SevenNet-0 (machine-learned potential) predicts that NbZrN2 (Pmma) has a cell volume V of 93.04 Å³, a number of formula units Z of 2 and a volume per atom of 11.63 Å³.
PBEsol gives NiBi4 (P4/nbm) a conventional cell volume of 263.5 Å³ and a number of atoms in the cell of 10.
r²SCAN predicts that TiRhPdGa (F-43m) has a unit cell volume (16 atoms) of 232.2 Å³.
HSE06 gives CsICl2 (R-3m) a unit-cell volume (hexagonal axes, 12 atoms) of 455.5 Å³.
PET-OMat-S (machine-learned potential) gives MoHfC2 (R-3m) a volume of the unit cell (hexagonal axes) of 135.8 Å³ and a number of formula units Z of 3.
r²SCAN predicts that Ir6Ge (R-3) has a cell volume V (hexagonal axes) of 300.3 Å³, a number of atoms in the cell of 21 and a volume per atom of 14.30 Å³.
r²SCAN predicts that Ru2Si (I4/mmm) has a cell volume of 77.04 Å³ and a number of atoms in the cell of 6.
r2SCAN+U predicts that CoGa2O5 (P-1) has a cell volume V of 317.4 Å³ and a number of atoms in the cell of 32.
PBE predicts that body-centered cubic W has a conventional cell volume (2 atoms) of 32.21 Å³.
r2SCAN+rVV10 predicts that Be3GaAsTe3 (R3m) has a unit-cell volume (hexagonal axes) of 538.8 Å³, a number of formula units Z of 3 and a volume per atom of 22.45 Å³.
MACE-MPA-0 (machine-learned potential) predicts that ZrO2 (Pbcn) has a conventional cell volume of 155.9 Å³ and a number of formula units Z of 4.
BLYP predicts that Nb2AsP (Imm2) has a unit cell volume of 143.1 Å³ and a number of formula units Z of 2.
PBEsol gives GaAlAs2 (Cm) a cell volume of 547.5 Å³, a number of formula units Z of 6 and a volume per atom of 22.81 Å³.
r²SCAN gives CrSrN3 (Cmcm) a cell volume V of 278.8 Å³, a number of atoms in the cell of 20 and a volume per atom of 13.94 Å³.
PBEsol+SOC predicts that Pd4Ge (P4/nbm) has a volume of the unit cell of 153.0 Å³ and a number of atoms in the cell of 10.
LDA predicts that NaBiO2 (P4mm) (remark: doubtful: it relaxed to a cell whose proportions differ from the given one's by over 8%) has a volume of the unit cell of 59.17 Å³ and a number of atoms in the cell of 4.